HfZr2N3 (P-3m1), (10-12) surface by the study of adsorption in HSE06 (starting from r2SCAN's structures) -> adsorption energy of O by HSE06 -1.054 eV